DFT results

FNa<sub>2</sub>O<sub>2</sub>Ti in C2/m, monoclinic / r2SCAN+U / total spin moment 0.00 μB/formula unit
CaGeO3 in C2/c / HSE / net moment 0.00 μB/formula unit
CuHfO<sub>6</sub>Y<sub>2</sub> in C2/m, monoclinic / r²SCAN / magnetic moment per formula unit 0.00 μB
Mn<sub>3</sub>Mo<sub>3</sub>O<sub>8</sub> in C2/m, monoclinic / r2SCAN+U / magnetic moment 3.00 μB per formula unit
Co<sub>5</sub>Na<sub>3</sub>O<sub>10</sub> in Cm, monoclinic / r2SCAN+U / total magnetic moment 0.00 μB/formula unit
B<sub>8</sub>FeMn in P2/m, monoclinic / r2SCAN+SOC (remark: another spin order may be lower) / total spin moment 0.51 μB/formula unit
Ge<sub>15</sub>O<sub>48</sub>RuTi<sub>8</sub> in P1, triclinic / HSE / total magnetic moment 0.00 μB/formula unit
As<sub>4</sub>Co<sub>3</sub>Sc<sub>2</sub> in I4/mmm, tetragonal / GGA-PBE / total magnetic moment 0.00 μB/formula unit
Ag<sub>2</sub>Br<sub>8</sub>NaRu in P2/m, monoclinic / r2SCAN+rVV10 / magnetic moment 0.00 μB/formula unit
CeNa<sub>3</sub>Se<sub>6</sub>V<sub>2</sub> in C2/m, monoclinic / r²SCAN / total spin moment 5.00 μB per formula unit
Os<sub>2</sub>PaSi<sub>2</sub> in I4/mmm, tetragonal / r²SCAN / magnetic moment per formula unit 0.00 μB
Co<sub>4</sub>FePd<sub>5</sub> in Pmmm, orthorhombic / r²SCAN (remark: another spin order may be lower) / net moment 12.82 μB per formula unit